Computed values

ordered Sn0.5Ge0.5S0.5Te0.5 (space group Cm) was studied in MACE-MPA-0 (machine-learned potential), where its unit cell volume equals 219.4 Å³ and its number of atoms in the cell equals 8. Within BEEF-vdW, HfS4V (space group P2/m) (remark: doubtful: it relaxed to a cell whose proportions differ from the given one's by over 8%) is found to have a unit cell volume of 130.4 Å³ and a number of atoms in the cell of 6. AsRhY2 (space group Amm2) was studied in r²SCAN, where its unit cell volume equals 175.3 Å³ and its number of atoms in the cell equals 8. ordered Mg0.2Zn0.2Cd0.6O (space group Cm) was studied in PBEsol, where its unit cell volume equals 286.4 Å³, its number of atoms in the cell equals 20 and its volume per atom equals 14.32 Å³. AuBr3I2K2 (space group P1) was studied in PBEsol, where its unit cell volume (8 atoms) equals 287.1 Å³ and its volume per atom equals 35.88 Å³. InPd6Y2 (space group P-3m1) was studied in MACE-MPA-0 (machine-learned potential), where its unit cell volume (9 atoms) equals 173.1 Å³ and its volume per atom equals 19.23 Å³. ordered ZnSiAs1.5P0.5 (space group C2) was studied in r²SCAN, where its unit cell volume (16 atoms) equals 332.5 Å³. SnZr3 (space group Pm-3m) was studied in HSE06, where its unit cell volume equals 88.68 Å³ and its number of formula units Z equals 1.